r²SCAN gives Ba$_3$CoO$_6$ (space group C2/m) a conventional cell volume of 315.9 Å³ and a number of formula units Z of 2.

GGA-PBEsol gives MgBeZn$_4$Se$_6$ (space group P3m1) a conventional cell volume (12 atoms) of 264.3 Å³.

r2SCAN+U gives BaFeSiO$_4$ (space group Pm) a conventional cell volume of 210.0 Å³, a number of atoms in the cell of 14 and a volume per atom of 15.00 Å³.

BEEF-vdW predicts that CoCuIn (space group I4mm) has a conventional cell volume (6 atoms) of 87.89 Å³ and a volume per atom of 14.65 Å³.

r²SCAN gives Ni$_5$SnB (space group P4/mmm) a conventional cell volume of 78.19 Å³, a number of formula units Z of 1 and a volume per atom of 11.17 Å³.

GGA-PBEsol gives In$_5$Sn (space group C2) a conventional cell volume (12 atoms) of 309.9 Å³.

PET-MAD-S 1.6+D3(BJ) (machine-learned potential) gives zincblende ZnTe a conventional cell volume of 223.8 Å³ and a number of formula units Z of 4.

GGA-PBEsol gives CoNi$_4$Cu$_5$ (space group P$\bar{6}$m2) a conventional cell volume of 108.2 Å³ and a number of atoms in the cell of 10.

GGA-PBE gives CsKH$_4$SO$_5$ (space group Cm) a conventional cell volume of 383.8 Å³, a number of atoms in the cell of 24 and a volume per atom of 15.99 Å³.

r²SCAN predicts that Cd$_3$Hg$_2$S$_2$Te$_3$ (space group Imm2) has a conventional cell volume of 620.6 Å³, a number of atoms in the cell of 20 and a volume per atom of 31.03 Å³.

GGA-PBEsol predicts that K2GaBO4 (space group F-43m) has a conventional cell volume of 431.6 Å³ and a number of atoms in the cell of 32.

HSE gives Ca2LaTaO6 (space group C2/m) a conventional cell volume (20 atoms) of 285.3 Å³ and a volume per atom of 14.27 Å³.

GGA-PBEsol gives Sc$_3$Pt$_2$Ag (space group P4/mmm) a conventional cell volume of 108.1 Å³, a number of atoms in the cell of 6 and a volume per atom of 18.02 Å³.

BEEF-vdW predicts that OsIr$_3$ (space group Cmmm) has a conventional cell volume (8 atoms) of 116.3 Å³.

GGA-PBE gives K$_2$TaVO$_6$ (space group Fm$\bar{3}$m) a conventional cell volume (40 atoms) of 485.4 Å³ and a volume per atom of 12.14 Å³.

GGA-PBEsol predicts that Au3Pb (space group Fm-3m) has a conventional cell volume of 314.0 Å³ and a number of atoms in the cell of 16.

r²SCAN gives Eu2RuH6 (space group Fm-3m) a conventional cell volume (Z = 4) of 416.9 Å³.

r²SCAN predicts that InBr (space group Fm$\bar{3}$m) has a conventional cell volume (8 atoms) of 291.0 Å³.

MACE-MPA-0 (machine-learned potential) predicts that Ti$_7$Cu$_3$Al$_4$ (space group P4mm) has a conventional cell volume of 216.0 Å³ and a number of atoms in the cell of 14.

r2SCAN+rVV10 predicts that NaGe$_2$N$_3$ (space group Cmc2$_1$) has a conventional cell volume (Z = 4) of 290.4 Å³.

GGA-PBEsol gives tetragonal ZnGeSi2N4 (space group No. 82) a conventional cell volume (16 atoms) of 179.2 Å³.

PET-OMat-S (machine-learned potential) predicts that Ti$_3$Hf$_2$Zr$_3$Si$_8$ (space group Pmm2) has a conventional cell volume (16 atoms) of 270.4 Å³ and a volume per atom of 16.90 Å³.

MACE-MPA-0 (machine-learned potential) predicts that Pb$_2$GeSi (space group R3m) has a conventional cell volume (hexagonal axes) of 353.5 Å³ and a number of formula units Z of 3.

GGA-PBEsol predicts that CaIrO3-type MgGeO$_3$ has a conventional cell volume (20 atoms) of 183.3 Å³ and a volume per atom of 9.164 Å³.